Simulation summary

Task: estimate the DFT (r2SCAN) result for EuRu2P2 (europium ruthenium phosphide) in I4/mmm.
Answer: band center ε_3p − E_F of occupied P states -4.83 eV

Q: What does r2SCAN+rVV10 give for Y6BiP2Te3 in C2/m?
A: The band center ε_3p − E_F of occupied P states is -3.41 eV, the electron occupation of the 5s subshell per tellurium atom is 1.6, the band center ε_5s − E_F of occupied Te states is -12.33 eV, the electron occupation of the 5p subshell per tellurium atom is 4.6 and the band center ε_5p − E_F of occupied Te states is -3.97 eV.